Simulation summary

Task: estimate the DFT-HSE06 result for a (010)-oriented triclinic VCaO3 surface (space group P-1, No. 2) (terminated by O over Ca, from the bulk band edges).
Answer: surface electron affinity χ 0.89 eV

Q: What does DFT-PBEsol give for a (010) slab of ZnBeS2 (about 12 Å thick ({10-10} on the underlying hexagonal axes))?
A: The electron affinity χ is 2.98 eV.

Q: What does DFT-r2SCAN give for a (010)-oriented orthorhombic HgTlCl3 surface (space group Pnma, No. 62) (6.4 Å film)?
A: The surface electron affinity χ is 3.59 eV.

Q: What does DFT-HSE06 give for a (0001)-oriented trigonal Nb2MgBa3O9 surface (space group P-3m1, No. 164) (terminated by half a layer of Mg over BaO3, from the bulk band edges)?
A: The surface electron affinity χ is 0.52 eV.

Q: What does HISS give for a (11-20)-oriented trigonal ordered Cd0.75Hg0.25Te surface (space group P3m1, No. 156) (9.2 Å film)?
A: The surface electron affinity χ is 3.67 eV.

Q: What does DFT-r2SCAN give for a (001)-oriented monoclinic NbZnO3F surface (space group C2/m, No. 12) (terminated by O over O and ZnNbF, from the bulk band edges)?
A: The surface electron affinity χ is 2.96 eV.

Task: estimate the DFT-HSE06 result for a (100)-oriented orthorhombic ordered In0.2Ga0.8Sb surface (space group Imm2, No. 44) (8.8 Å film).
Answer: surface electron affinity χ 3.76 eV

Q: What does DFT-HSE06 give for a (001)-oriented monoclinic Al7YN8 surface (space group Cm, No. 8) (terminated by YAlN2 over Al2N2, from the bulk band edges)?
A: The surface electron affinity χ is -0.68 eV.

Task: estimate the DFT-HSE06 result for a (001) slab of diopside (MgCaSi2O6) (space group C2/c, No. 15) (terminated by half a layer of O over O, from the bulk band edges).
Answer: surface electron affinity χ 1.31 eV

Task: estimate the r²SCAN+rVV10 result for a (001)-oriented orthorhombic CaRbBr3 surface (space group Pnma, No. 62) (terminated by 2 Br over Br, from the bulk band edges).
Answer: surface electron affinity χ 2.02 eV

Q: What does DFT-HSE06 give for a (001)-oriented orthorhombic SnZnAsP surface (space group I2_12_12_1, No. 24) (terminated by half a layer of As over Sn, from the bulk band edges)?
A: The surface electron affinity χ is 4.20 eV.

Q: What does DFT-r2SCAN give for the (010) surface of Ca3InN3 (space group Cmcm) (ending in In over Ca2N3, from the bulk band edges)?
A: The surface electron affinity χ is 3.13 eV.

Task: estimate the r²SCAN+rVV10 result for the (110) surface of CuGaTeSe (space group Cc) (ending in Cu over Te, from the bulk band edges).
Answer: surface electron affinity χ 4.22 eV

Q: What does DFT-r2SCAN give for a (100)-oriented cubic GeAs4S8 surface (space group F-43m, No. 216) (terminated by As2S4 over Ge, from the bulk band edges)?
A: The surface electron affinity χ is 4.49 eV.

Task: estimate the DFT-HSE06 result for a (001)-oriented orthorhombic GaCsCl4 surface (space group Pnma, No. 62) (terminated by Cl over Cl and CsCl2, from the bulk band edges).
Answer: surface electron affinity χ 2.65 eV

Task: estimate the DFT-HSE06 result for a (001)-oriented tetragonal ordered ZnSn0.5Si0.5P2 surface (space group I-4, No. 82) (terminated by half a layer of P over ZnSi, from the bulk band edges).
Answer: surface electron affinity χ 4.20 eV

Q: What does DFT-HSE06 give for a (010)-oriented monoclinic BaSb2B4O12 surface (space group C2/c, No. 15) (terminated by 2 O over Ba (out of BaB2), 2 B (out of BaB2), 2 O and 2 O, from the bulk band edges)?
A: The surface electron affinity χ is 4.05 eV.

Q: What does DFT-r2SCAN give for a (110)-oriented tetragonal La3Si6N11 surface (space group P4bm, No. 100) (terminated by half a layer of La over 2 N, from the bulk band edges)?
A: The surface electron affinity χ is 0.02 eV.

Task: estimate the DFT-r2SCAN result for a (101)-oriented tetragonal Pd4Ti2HfSb4 surface (space group I-42m, No. 121) (terminated by Sb over Pd, from the bulk band edges).
Answer: surface electron affinity χ 4.16 eV

Task: estimate the TASK result for a (100)-oriented tetragonal AgRaSF surface (space group P4/nmm, No. 129) (6.4 Å film).
Answer: surface electron affinity χ 0.89 eV

Q: What does DFT-HSE06 give for the (0001) surface of W3MoS8 (space group P-6m2) (ending in S over W, S, S, W, S, S and W, from the bulk band edges)?
A: The surface electron affinity χ is 4.20 eV.

Q: What does DFT-r2SCAN give for a (001)-oriented monoclinic Ga2Sr3P4 surface (space group C2/c, No. 15) (terminated by half a layer of Sr over GaP, from the bulk band edges)?
A: The surface electron affinity χ is 2.12 eV.

Task: estimate the r²SCAN+U+rVV10 result for a (001)-oriented monoclinic Re2NiO8 surface (space group C2/m, No. 12) (terminated by O over Re, from the bulk band edges).
Answer: surface electron affinity χ 5.03 eV

Q: What does DFT-HSE06 give for the (20-1) surface of Rb2GeS3 (space group C2/m) (ending in Rb over S, from the bulk band edges)?
A: The surface electron affinity χ is 1.72 eV.